Computed values

- InP (001) contacted by ScPt: r2SCAN with HSE06 band edges (remark: this method failed its lab check) n-type Schottky barrier 0.26 eV, p-type Schottky barrier 1.07 eV
- cubic Ba₂HoPaO₆ in Fm3̄m: DFT (r2SCAN) E_form -3.6 eV atom⁻¹
- monoclinic Rh₄Ir₃Zn in C2/m: DFT (r2SCAN) E_form -0.1 eV atom⁻¹
- trigonal Cd₃HgZn₂Te₆ in P3m1, 1.5 GPa: DFT (r2SCAN) lowest Γ-point phonon frequency excluding acoustic modes (imaginary reported as negative) 15.52 cm^-1